Calculated properties

Lu1 O8 Sc1 V2 in I-4, tetragonal by PBEsol -> unit cell volume (24 atoms) 258.0 Å³
Ag3 Cu3 Ta2 Te8 in R3m, rhombohedral by r2SCAN -> volume of the conventional unit cell (hexagonal axes) 1421 Å³, number of atoms in the cell 48